Calculated properties

AgIrSbO6 (#163) by DFT (r2SCAN) -> max. atomic-sphere spin moment ms 0.83 μB
FeRh4 (#12) by DFT (r2SCAN) -> max. atomic-sphere spin moment ms 3.30 μB